DFT results

formula; symmetry; case; method; remark; result
In6PtBa; P4/mmm; -; r2SCAN; -; magnetic moment per atom 0.00 μB/atom
Cu2InYTe4; P2/m; -; HSE06; -; computed band gap 0.58 eV
Al2Co15Pr2; R-3m; -; r2SCAN; 4f moments left out; "d(log moment)/d(log volume) 0.74; hydrostatic bulk modulus 145 GPa"
Np2BaCs2S7; I4/mmm; -; r2SCAN+rVV10; -; "absolute value of eQV_zz/h at the barium nucleus 9.74 MHz; highest Ba NQR frequency 4.91 MHz"
BeCd5S3Te3; Cm; -2.4% (001) biaxial strain; r2SCANh; -; computed minimum vertical band gap 1.675 eV
colquiriite-type NiCaLiF6; -; -; r2SCAN+U; -; "Li root mean square displacement (1D RMSD) at 0 K 0.087 Å; Ca root mean square displacement (1D RMSD) at 0 K 0.049 Å; Ni root mean square displacement (1D RMSD) at 0 K 0.041 Å; F root mean square displacement (1D RMSD) at 0 K 0.065 Å"
Sn3Mg2O8; C2/m; at T = 300 K; r2SCAN; -; "intragrain lattice thermal conductivity along a for a grain size of 100 nm 3.6 W/(m·K); intragrain lattice thermal conductivity along b for a grain size of 100 nm 7.5 W/(m·K); c-axis lattice thermal conductivity of a single 100 nm grain 9.0 W/(m·K)"
Mn4LaSr3O10; Pm; -; r2SCAN+U; -; single-crystal elastic constant C46 -0.1 GPa